Computed values

Compound, Space group, System, Theory, Result
tetragonal Mg2YIr2, No. 139, same cell size and shape as Mg2YFe2, r²SCAN, lowest optical phonon at the zone centre (negative if imaginary) 57.78 cm⁻¹
rhombohedral Pb3SnS4, No. 166, biaxially strained by +2.4% in the (0001) plane, BEEF-vdW, lowest optical phonon at the zone centre (negative if imaginary) -74.31 cm⁻¹
trigonal SrLaAg2Si2, No. 164, same cell size and shape as SrLaAg2Ge2, r²SCAN, lowest optical phonon at the zone centre (negative if imaginary) 77.03 cm⁻¹
wurtzite magnesium telluride, No. 186, at 2 gigapascals, r²SCAN, lowest optical phonon at the zone centre (negative if imaginary) 37.37 cm⁻¹; mean lattice thermal conductivity at 300 K 10.42 W/(m K); lattice thermal conductivity across the c axis at 300 K 9.773 W/(m K); lattice thermal conductivity along the c axis at 300 K 11.72 W/(m K); mean lattice thermal conductivity at 300 K with a single isotope of each element 10.83 W/(m K)
cubic ZrV4W, No. 216, at 6 gigapascals, GGA-PBEsol, lowest optical phonon at the zone centre (negative if imaginary) 157.5 cm⁻¹
orthorhombic In4GaP4Sb, No. 44, at 1.5 gigapascals, PET-MAD-S 1.6 (machine-learned potential), lowest optical phonon at the zone centre (negative if imaginary) 35.79 cm⁻¹
monoclinic MgPbSn4Se6, No. 10, applied [001]–[010] shear of +1.2%, r²SCAN, lowest optical phonon at the zone centre (negative if imaginary) -49.86 cm⁻¹
orthorhombic SrCuO2, No. 65, -, HSE, lowest optical phonon at the zone centre (negative if imaginary) 91.86 cm⁻¹
orthorhombic Ti3RuCN3, No. 25, -, GGA-PBEsol, lowest optical phonon at the zone centre (negative if imaginary) 58.79 cm⁻¹
GaAl4P2As3, I-4m2, -1.5% uniaxial strain along [110], r²SCAN, lowest optical phonon at the zone centre (negative if imaginary) 77.63 cm⁻¹; mean electronic relative permittivity 8.267; long-wavelength refractive index (mean over directions) 2.875
cubic SrCaAgAs, No. 216, -, GGA-PBEsol, lowest optical phonon at the zone centre (negative if imaginary) 75.26 cm⁻¹
tetragonal ordered Hg0.8Zn0.2S, No. 119, uniaxial strain ε = +0.5% along [100], Stillinger-Weber (force field), lowest optical phonon at the zone centre (negative if imaginary) 34.97 cm⁻¹
SOI2, P21/m, -, HSE06+D3(BJ), lowest optical phonon at the zone centre (negative if imaginary) 29.38 cm⁻¹
tetragonal Ni2AgZn, No. 123, at 6 gigapascals, GGA-PBEsol, lowest optical phonon at the zone centre (negative if imaginary) 144.3 cm⁻¹
monoclinic RbLiMg3O4, No. 8, -, SevenNet-l3i5+D3(BJ) (machine-learned potential), lowest optical phonon at the zone centre (negative if imaginary) 97.60 cm⁻¹
monoclinic BiTe2, No. 12, -, rVV10, lowest optical phonon at the zone centre (negative if imaginary) 13.08 cm⁻¹
NbMo3S4Se2Te2, P3m1, -, r²SCAN+D3(BJ), lowest optical phonon at the zone centre (negative if imaginary) 16.51 cm⁻¹
Sr3Ag2Sn2P4, P-3m1, -, GGA-PBEsol, lowest optical phonon at the zone centre (negative if imaginary) 40.49 cm⁻¹
Pt2AuZn3, P4/mmm, at 4.5 GPa, r²SCAN, lowest optical phonon at the zone centre (negative if imaginary) 49.11 cm⁻¹
rhombohedral CuAl4InO8, No. 160, -, HSE, lowest optical phonon at the zone centre (negative if imaginary) 99.14 cm⁻¹
cubic Ba2LaSbO6, No. 225, same cell size and shape as Ba2YSbO6, GGA-PBEsol, lowest optical phonon at the zone centre (negative if imaginary) -153.1 cm⁻¹; mean electronic relative permittivity 4.401; long-wavelength refractive index (mean over directions) 2.098; birefringence (extraordinary less ordinary index) 0.000
trigonal Mn6N, No. 162, "+1.6% (0001) biaxial strain, out-of-plane dimension fixed", SevenNet-l3i5 (machine-learned potential), lowest optical phonon at the zone centre (negative if imaginary) 94.77 cm⁻¹
solid hydrogen peroxide (HO), No. 92, biaxially strained by +2.4% in the (110) plane, LDA, lowest optical phonon at the zone centre (negative if imaginary) 127.1 cm⁻¹
tetragonal ordered GeS0.5Te0.5, No. 122, -, PET-OMAD-S (machine-learned potential), lowest optical phonon at the zone centre (negative if imaginary) -80.57 cm⁻¹
rhombohedral Zn2AlBiO6, No. 146, -, GGA-PBEsol, lowest optical phonon at the zone centre (negative if imaginary) 118.8 cm⁻¹
orthorhombic TaRuN2, No. 51, -, GGA-PBEsol, lowest optical phonon at the zone centre (negative if imaginary) 43.13 cm⁻¹
orthorhombic ordered W0.8Mo0.2C, No. 38, -, GGA-PBEsol, lowest optical phonon at the zone centre (negative if imaginary) 168.1 cm⁻¹; electron-phonon coupling constant λ 0.155; electrons' mean free path at 300 K 24.05 nm
trigonal InGa3PSb3, No. 156, uniaxial strain ε = +1% along [0001], PET-OMat-S (machine-learned potential), lowest optical phonon at the zone centre (negative if imaginary) 28.15 cm⁻¹
orthorhombic CoPt6Pd5, No. 65, -, PET-OMat-S (machine-learned potential), lowest optical phonon at the zone centre (negative if imaginary) 73.63 cm⁻¹
tetragonal LaTi2Si2N, No. 139, -, HSE, lowest optical phonon at the zone centre (negative if imaginary) 100.4 cm⁻¹
orthorhombic FePd (iron palladium), No. 51, -, GGA-PBEsol, lowest optical phonon at the zone centre (negative if imaginary) 94.51 cm⁻¹
tetragonal Ag2InGaTe4, No. 121, -, vdW-DF2, lowest optical phonon at the zone centre (negative if imaginary) 23.61 cm⁻¹